Simulation summary

## Ti6GeTe2 (P-62m)
r2SCAN results
states at Fermi level with spin-orbit coupling: 0.70 per eV per atom

## ScZr2Sn (P4/mmm)
r2SCAN results
states at Fermi level with spin-orbit coupling: 1.15 per eV per atom

## Li3Ni2PtO6 (C2/m)
r²SCAN+U results
states at Fermi level with spin-orbit coupling: 0.47 per eV per atom

## Y3TaPt12 (P4/mmm)
r2SCAN results
states at Fermi level with spin-orbit coupling: 0.47 per eV per atom
cohesive energy with spin-orbit coupling: 6.05 eV/atom

## Zr4CoBi2 (I4/mcm)
r2SCAN results
states at Fermi level with spin-orbit coupling: 0.48 per eV per atom

## Pt6Zn8Ga (R-3)
r2SCAN results
states at Fermi level with spin-orbit coupling: 0.35 per eV per atom

## Ba2MgAu3Zn4 (P-4m2)
r2SCAN results
states at Fermi level with spin-orbit coupling: 0.45 per eV per atom

## ZrMnRhIr (F-43m)
r2SCAN results
states at Fermi level with spin-orbit coupling: 0.26 per eV per atom
cohesive energy with spin-orbit coupling: 5.87 eV/atom

## Ni5Pt6Ge (Immm)
r2SCAN results
states at Fermi level with spin-orbit coupling: 0.93 per eV per atom

## Pt3BiSbSe2 (C2/m)
r2SCAN results
states at Fermi level with spin-orbit coupling: 0.31 per eV per atom

## CsHgFe2Cl8 (C2)
r²SCAN+U+rVV10 results
states at Fermi level with spin-orbit coupling: 0.47 per eV per atom

## η-W6Co6C
r2SCAN results
states at Fermi level with spin-orbit coupling: 0.76 per eV per atom
cohesive energy with spin-orbit coupling: 6.21 eV/atom

## Sc2OsGa (P4/mmm)
r2SCAN results
states at Fermi level with spin-orbit coupling: 0.33 per eV per atom

## W2CoRh (I4/mmm)
r2SCAN results
states at Fermi level with spin-orbit coupling: 0.52 per eV per atom
cohesive energy with spin-orbit coupling: 6.22 eV/atom

## Ti4AuZnC2 (P-6m2)
r2SCAN results
states at Fermi level with spin-orbit coupling: 0.69 per eV per atom

## Sr6Au2O (P2_1/c)
r2SCAN results
states at Fermi level with spin-orbit coupling: 0.62 per eV per atom

## NbPd2Au (Pmmn)
r2SCAN results
states at Fermi level with spin-orbit coupling: 0.61 per eV per atom

## BiS (bismuth monosulfide) (Cm)
r²SCAN+rVV10 results
states at Fermi level with spin-orbit coupling: 0.11 per eV per atom

## Ce3BiTe2 (P-3m1)
r²SCAN+rVV10 results
states at Fermi level with spin-orbit coupling: 0.88 per eV per atom

## PdAg2Au (F-43m)
r2SCAN results
states at Fermi level with spin-orbit coupling: 0.27 per eV per atom

## YPd4Au3 (Pmma)
r2SCAN results
states at Fermi level with spin-orbit coupling: 0.32 per eV per atom

## BaPt2Si2 (C2/m)
r2SCAN results
states at Fermi level with spin-orbit coupling: 0.28 per eV per atom

## AgCrUS4 (Imma)
r2SCAN results
states at Fermi level with spin-orbit coupling: 0.09 per eV per atom

## CsCuIrS3 (P2_1/m)
r2SCAN results
states at Fermi level with spin-orbit coupling: 0.34 per eV per atom